Computed values

[PBEsol] tantalum(V) oxide (Ta2O5) (space group C2/m, monoclinic): cell volume (Z = 2) = 250.9 Å³
[PBE] Sr2HfRuO6 (space group P4/mbm): cell volume V = 262.6 Å³, number of formula units Z = 2